First-principles data

In3P2As (P-3m1) / PET-MAD-S 1.6 (machine-learned potential) / volume of the unit cell (Z = 1) 128.8 Å³
ordered Sn0.5Ge0.5Se0.75Te0.25 (Pm) / rev-vdW-DF2 / volume of the conventional unit cell 213.4 Å³ / number of atoms in the cell 8